{"formula": "monoclinic YK3Sb2Se6", "sg": "C2/m", "xc": "r2SCAN+rVV10", "avg. Bader charge (K) [e]": 0.79, "avg. Bader charge (Y) [e]": 1.96, "avg. Bader charge (Sb) [e]": 1.09, "avg. Bader charge (Se) [e]": -1.09}
{"formula": "monoclinic LiCm(CN2)2", "sg": "P21/m", "xc": "r²SCAN", "avg. Bader charge (Li) [e]": 0.89, "mean net Bader charge per curium atom [e]": 2.13, "avg. Bader charge (C) [e]": 1.73, "avg. Bader charge (N) [e]": -1.62}
{"formula": "trigonal MnBiFrCl6", "sg": "P312", "xc": "r2SCAN+U+rVV10", "avg. Bader charge (Fr) [e]": 0.91, "avg. Bader charge (Bi) [e]": 1.77, "avg. Bader charge (Mn) [e]": 1.46, "avg. Bader charge (Cl) [e]": -0.69}
{"formula": "orthorhombic TiFeF6", "sg": "Immm", "xc": "r2SCAN+U", "avg. Bader charge (Fe) [e]": 1.69, "avg. Bader charge (Ti) [e]": 2.60, "avg. Bader charge (F) [e]": -0.72}
{"formula": "Nd5As2O10Cl", "sg": "C2/m", "xc": "r²SCAN", "avg. Bader charge (Nd) [e]": 2.22, "avg. Bader charge (As) [e]": 1.72, "avg. Bader charge (O) [e]": -1.37, "avg. Bader charge (Cl) [e]": -0.82}
{"formula": "monoclinic Co2Sr2Si2C", "sg": "C2/m", "xc": "r²SCAN", "avg. Bader charge (Sr) [e]": 1.37, "avg. Bader charge (Co) [e]": -0.39, "avg. Bader charge (Si) [e]": -0.44, "avg. Bader charge (C) [e]": -1.07}
{"formula": "monoclinic NpNiTlSe3", "sg": "P21/m", "xc": "r2SCAN+rVV10", "avg. Bader charge (Tl) [e]": 0.61, "avg. Bader charge (Ni) [e]": 0.42, "avg. Bader charge (Np) [e]": 1.79, "avg. Bader charge (Se) [e]": -0.94}
{"formula": "monoclinic CeLa2Rb2S6", "sg": "C2/m", "xc": "r2SCAN+rVV10", "avg. Bader charge (Rb) [e]": 0.82, "avg. Bader charge (La) [e]": 1.92, "avg. Bader charge (Ce) [e]": 1.98, "avg. Bader charge (S) [e]": -1.24}
{"formula": "tetragonal Ga2NbZr2", "sg": "P4/mbm", "xc": "r²SCAN", "avg. Bader charge (Zr) [e]": 1.32, "avg. Bader charge (Nb) [e]": 0.14, "avg. Bader charge (Ga) [e]": -1.39}
{"formula": "cubic SnV6P", "sg": "Pm-3", "xc": "r²SCAN", "avg. Bader charge (V) [e]": 0.48, "avg. Bader charge (Sn) [e]": -1.28, "avg. Bader charge (P) [e]": -1.58}
{"formula": "cubic GaCrRh2", "sg": "Fm-3m", "xc": "r²SCAN", "avg. Bader charge (Rh) [e]": -0.75, "avg. Bader charge (Cr) [e]": 0.98, "avg. Bader charge (Ga) [e]": 0.51}
{"formula": "monoclinic PdNi3Zr3As4", "sg": "Pm", "xc": "r²SCAN", "avg. Bader charge (Zr) [e]": 1.63, "avg. Bader charge (Ni) [e]": -0.21, "avg. Bader charge (Pd) [e]": -0.43, "avg. Bader charge (As) [e]": -0.96}
{"formula": "triclinic HgCr2P4O14", "sg": "P-1", "xc": "r2SCAN+U", "avg. Bader charge (Hg) [e]": 1.23, "avg. Bader charge (Cr) [e]": 2.01, "avg. Bader charge (P) [e]": 3.89, "avg. Bader charge (O) [e]": -1.49}
{"formula": "monoclinic MgSb4Se7", "sg": "C2/m", "xc": "r2SCAN+rVV10", "avg. Bader charge (Mg) [e]": 1.67, "avg. Bader charge (Sb) [e]": 1.04, "avg. Bader charge (Se) [e]": -0.83}
{"formula": "tetragonal ZnAu2Cu", "sg": "P4/mmm", "xc": "r²SCAN", "avg. Bader charge (Cu) [e]": 0.34, "avg. Bader charge (Au) [e]": -0.49, "avg. Bader charge (Zn) [e]": 0.63}
{"formula": "orthorhombic Mo2WNb3", "sg": "Imma", "xc": "r²SCAN", "avg. Bader charge (Nb) [e]": 0.61, "avg. Bader charge (W) [e]": -0.78, "avg. Bader charge (Mo) [e]": -0.53}